Calculated properties

In₃MgTe₄ (space group Pm3̄m, no. 221) by r2SCAN+rVV10 → ⟨γ⟩_Wulff 0.40 J m⁻², Wulff shape flatness 1, elongation ratio of the Wulff shape 1, Wulff shape sphericity Ψ 0.93, E_f of a 5 nm nanoparticle -0.426 eV atom⁻¹
Ti₁₅CsB₂₄Sb₆ (space group P3̄1m, no. 162) by r2SCAN+rVV10 → ⟨γ⟩_Wulff 0.84 J m⁻², percentage of total facet area from the dominant form in the equilibrium morphology 76 %, Wulff shape flatness 5.76, elongation ratio of the Wulff shape 1, E_f of a 5 nm nanoparticle -0.801 eV atom⁻¹